{"compound": "Li2HfTa", "space_group": "Pmm2", "method": "GGA-PBEsol", "volume of the unit cell (Z = 1) [Å³]": 73.65}
{"compound": "BaSr3Cu4O6", "space_group": "P1, #1", "method": "MACE-MPA-0+D3(BJ) (machine-learned potential)", "unit cell volume [Å³]": 264.4, "number of formula units Z": 1}
{"compound": "Ba2SrPuO6", "space_group": "P21/c, #14", "method": "r²SCAN+U", "unit cell volume [Å³]": 343.2, "number of atoms in the cell": 20, "volume per atom [Å³]": 17.16}
{"compound": "PtAu3", "space_group": "P4/mmm", "method": "EAM (force field)", "unit cell volume [Å³]": 66.09, "number of formula units Z": 1}
{"compound": "NbAsO5", "space_group": "P4/nmm, #129", "method": "r²SCAN", "volume of the unit cell [Å³]": 182.5, "number of atoms in the cell": 14}
{"compound": "NbPC", "space_group": "R-3m, #166", "method": "rev-vdW-DF2", "volume of the unit cell (hexagonal axes) [Å³]": 235.5, "number of atoms in the cell": 18, "volume per atom [Å³]": 13.08}
{"compound": "CuNiCl3I", "space_group": "P1, #1", "method": "GGA-PBEsol", "remark": "not the ground state", "cell volume [Å³]": 158.0, "number of formula units Z": 1}
{"compound": "MgSc2Ir", "space_group": "Fm-3m, #225", "method": "optPBE-vdW", "unit-cell volume [Å³]": 299.7, "number of atoms in the cell": 16}